| Compound | Space group | Case | Theory | Remark | Result |
|---|---|---|---|---|---|
| SnSe2 | R-3m, #166 | +3% uniaxial strain along [11-20] | r2SCAN+D3(BJ) | - | energy relative to the unstrained cell 6.737 meV/atom; uniaxial stress, positive in tension 2.631 GPa |
| Y4Se3SCl4 | Fmm2, #42 | +2.25% shear strain between [100] and [001] | DFT-LDA | - | energy relative to the unstrained cell 0.252 meV/atom; shear stress 0.137 GPa |
| Ba6InGaO10 | I-42m, #121 | -1.5% biaxial strain in the (001) plane | CHGNet 0.3.0 (machine-learned potential) | - | energy relative to the unstrained cell 2.060 meV/atom; mean in-plane stress, positive in tension -1.138 GPa |
| InGa3Te3S | P3m1, #156 | -2% biaxial strain in the (0001) plane | PET-OMAD-S+D3(BJ) (machine-learned potential) | - | energy relative to the unstrained cell 6.621 meV/atom; mean in-plane stress, positive in tension -2.029 GPa |
| Ga2AlN2P | Imm2, #44 | +1% biaxial strain in the (100) plane | DFT (PBEsol) | - | energy relative to the unstrained cell 2.564 meV/atom; mean in-plane stress, positive in tension 3.055 GPa |
| scheelite CaWO4 | - | +2% uniaxial strain along [001] | DFT (PBEsol) | - | energy relative to the unstrained cell 1.650 meV/atom; uniaxial stress, positive in tension 2.037 GPa |
| NiAu2CuSn2 | Immm, #71 | +1.5% uniaxial strain along [001] | PET-OMat-S (machine-learned potential) | - | energy relative to the unstrained cell 1.241 meV/atom; uniaxial stress, positive in tension 1.457 GPa |
| Ag4SiGeS6 | P1, #1 | +2% uniaxial strain along [100], other dimensions held | r2SCAN meta-GGA | - | energy relative to the unstrained cell 2.100 meV/atom; uniaxial stress, positive in tension 1.646 GPa |
| CsIrTe2 | R-3m, #166 | +2.25% uniaxial strain along [0001] | r2SCAN meta-GGA | - | energy relative to the unstrained cell 2.420 meV/atom; uniaxial stress, positive in tension 1.107 GPa |
| Al3GaBP5 | Cm, #8 | -1% uniaxial strain along [001] | PET-OMat-S+D3(BJ) (machine-learned potential) | - | energy relative to the unstrained cell 0.595 meV/atom; uniaxial stress, positive in tension -1.063 GPa |
| V6Mo | R-3, #148 | -3% biaxial strain in the (0001) plane | HSE06 hybrid DFT | doubtful | energy relative to the unstrained cell -9.696 meV/atom |
| PtZn7 | Fm-3m, #225 | +1.5% biaxial strain in the (110) plane | WC | doubtful: the k-mesh, or the interpolation on it, may be too coarse | energy relative to the unstrained cell 3.195 meV/atom; mean in-plane stress, positive in tension 3.002 GPa |
| UNi5 | F-43m | +3% biaxial strain in the (111) plane | DFT (PBEsol) | - | energy relative to the unstrained cell 22.68 meV/atom; mean in-plane stress, positive in tension 9.379 GPa |
| Bi2O2Se | I4/mmm | +0.75% shear strain between [001] and [100] | r2SCAN meta-GGA | - | energy relative to the unstrained cell 0.028 meV/atom; shear stress 0.060 GPa |
| Zn7S3Te4 | Imm2, #44 | +1.5% shear strain between [001] and [100] | PET-OMat-S (machine-learned potential) | - | energy relative to the unstrained cell 0.599 meV/atom; shear stress 0.506 GPa |
| Ta2O5 | Cmmm, #65 | +1.8% shear strain between [001] and [100] | r2SCAN meta-GGA | - | energy relative to the unstrained cell 0.941 meV/atom; shear stress 1.216 GPa |
| MgO2 | Pa-3 | -0.5% biaxial strain in the (001) plane | PBEsol+D3(BJ) | - | energy relative to the unstrained cell 0.440 meV/atom; mean in-plane stress, positive in tension -1.534 GPa |
| ordered PbSe0.2Te0.8 | C2/m, #12 | +2% biaxial strain in the (010) plane | PET-OMat-S (machine-learned potential) | - | energy relative to the unstrained cell 5.556 meV/atom; mean in-plane stress, positive in tension 1.249 GPa |
| LaTiPt2Zn | I-4m2, #119 | +2.25% biaxial strain in the (100) plane, other dimensions held | SevenNet-l3i5 (machine-learned potential) | - | energy relative to the unstrained cell 13.58 meV/atom; mean in-plane stress, positive in tension 4.510 GPa |
| V4Ru8Ga3Si | Pmmm, #47 | -3% uniaxial strain along [010], other dimensions held | PET-OMat-S (machine-learned potential) | - | energy relative to the unstrained cell 14.67 meV/atom; uniaxial stress, positive in tension -12.05 GPa |
| MoPd8 | I4/mmm, #139 | +1.5% biaxial strain in the (001) plane | MACE-MPA-0 (machine-learned potential) | - | energy relative to the unstrained cell 3.457 meV/atom; mean in-plane stress, positive in tension 2.297 GPa |
| Ta4Nb7 | P-1 | -1% biaxial strain in the (001) plane | PET-MAD-S 1.6 (machine-learned potential) | - | energy relative to the unstrained cell 1.154 meV/atom; mean in-plane stress, positive in tension -0.999 GPa |
| BaGaAlSe4 | P4/nbm, #125 | -0.75% biaxial strain in the (001) plane | rVV10 | - | energy relative to the unstrained cell 0.634 meV/atom; mean in-plane stress, positive in tension -0.471 GPa |
| MgSc2Pd3 | P4/mmm, #123 | +3.6% uniaxial strain along [110] | HSE06 hybrid DFT | - | energy relative to the unstrained cell 9.031 meV/atom; uniaxial stress, positive in tension 4.450 GPa |
| TiVO4 | I-4m2, #119 | -1.5% biaxial strain in the (001) plane | PET-OMat-S (machine-learned potential) | - | energy relative to the unstrained cell 4.302 meV/atom; mean in-plane stress, positive in tension -3.922 GPa |
| Ba2SrI6 | P-62m | +1.6% uniaxial strain along [11-20], other dimensions held | PET-OMat-S (machine-learned potential) | - | energy relative to the unstrained cell 1.027 meV/atom; uniaxial stress, positive in tension 0.477 GPa |
| InGa3PSb3 | Amm2, #38 | +3% biaxial strain in the (100) plane | r2SCAN meta-GGA | - | energy relative to the unstrained cell 17.85 meV/atom; mean in-plane stress, positive in tension 3.276 GPa |
| open-framework Si (Si24) | Cmcm, #63 | +1.6% uniaxial strain along [010], other dimensions held | GFN1-xTB (tight binding) | - | energy relative to the unstrained cell 2.780 meV/atom; uniaxial stress, positive in tension 2.302 GPa |
| Sc5Pt4Li | P4/mmm, #123 | -2.4% biaxial strain in the (001) plane | PET-OMAD-S (machine-learned potential) | - | energy relative to the unstrained cell 7.858 meV/atom; mean in-plane stress, positive in tension -2.752 GPa |
| delafossite AgInO2 | - | -3% biaxial strain in the (11-20) plane | r2SCAN meta-GGA | - | energy relative to the unstrained cell 23.48 meV/atom; mean in-plane stress, positive in tension -8.451 GPa |
| Ba2Y2LiAg3 | I4mm, #107 | -1% uniaxial strain along [001] | MACE-MPA-0 (machine-learned potential) | - | energy relative to the unstrained cell 0.420 meV/atom; uniaxial stress, positive in tension -0.466 GPa |
| GeGa2O4 | Ama2, #40 | -1% biaxial strain in the (010) plane | r2SCAN meta-GGA | - | energy relative to the unstrained cell 1.354 meV/atom; mean in-plane stress, positive in tension -1.482 GPa |